[r2SCAN] AuSb (Cmcm): electron-phonon coupling constant λ = 0.474, electrons' mean free path at 300 K = 9.792 nm
[HSE06] 8H-carborundum, Pd dopant on a Si site (site 1 of 4), 12.5% Pd: calculated gap between filled and empty levels = 0.000 eV
[r2SCAN] orthorhombic dicobalt silicide: shear modulus = 117 GPa, Young's modulus = 302 GPa; vs lab value: Young's modulus 150 GPa
[r2SCAN] K3PdIn3O8 (R-3m): field gradient Vzz (K) = -5.25 ×10²¹ V/m², field gradient's asymmetry (K) = 0.19, quadrupole coupling size (K) = 7.65 MHz, highest NQR line (K) = 3.85 MHz, field gradient Vzz (In) = 9.73 ×10²¹ V/m², field gradient's asymmetry (In) = 0.07
[r2SCAN] Cu4FeGe2S7 (C2), at 300 K: frequency below which heat is carried (50%) = 38 cm-1, frequency below which heat is carried (90%) = 62 cm-1
[r²SCAN+rVV10] K2CaCu2Br6 (C2/m): electron mass (along b) = 0.35 m_e, electron mass (along a) = 0.48 m_e, electron mass (normal to the ab plane) = 0.56 m_e
[r2SCAN] YMg2Ni9 (01-12) surface (R-3m), terminated by 3 Ni, with Mg beneath: work function = 4.35 eV
[r²SCAN+rVV10] AuInSe2 (C2): field gradient Vzz (In) = 10.6 ×10²¹ V/m², field gradient's asymmetry (In) = 0.46, quadrupole coupling size (In) = 198 MHz, highest NQR line (In) = 32.4 MHz, field gradient Vzz (Se) = -15.4 ×10²¹ V/m², field gradient's asymmetry (Se) = 0.27
[r2SCAN] Nb4GaC2S (P-6m2): field gradient Vzz (S) = 3.81 ×10²¹ V/m², field gradient's asymmetry (S) = 0.00, quadrupole coupling size (S) = 6.39 MHz, highest NQR line (S) = 3.20 MHz
[HSE06] hexagonal antiperovskite Ba3SbN (P63/mmc): electronic permittivity = 8.44, refractive index = 2.91, birefringence = 0.064, reflectance below the gap = 0.238, electronic polarisability = 27.7 Å³ per formula unit
[r2SCAN] HfPt5Ge (P4/mmm): interband ε2 (0.5 eV) = 8.6, interband ε2 (0.75 eV) = 14, interband ε2 (1 eV) = 15, interband ε2 (1.25 eV) = 17, interband ε2 (1.5 eV) = 21, interband ε2 (2 eV) = 38
[r2SCAN] CrCoSi (1 0 0) surface (Pnma) (remark: may be polar): surface energy = 2.62 J/m²
[r²SCAN + SOC] MnCrAsO6 (P42nm): magnetic anisotropy constant = -0.24 MJ/m³
[HSE06] Cs2GeSe4 (C2/m), (110) surface, ending in Cs over Se, from the bulk band edges: surface electron affinity = 2.20 eV
[r²SCAN and PBEsol+U] Zn3MnSe4 (I-42m): elastic constant (C11) = 82.5 GPa, elastic constant (C12) = 51.5 GPa, elastic constant (C13) = 51.6 GPa, elastic constant (C33) = 82.7 GPa, elastic constant (C44) = 34.2 GPa, elastic constant (C66) = 34.2 GPa
[rVV10] H2Cd2O3 (P-3m1), sheet, 2 layers: cleavage energy = 0.50 J/m²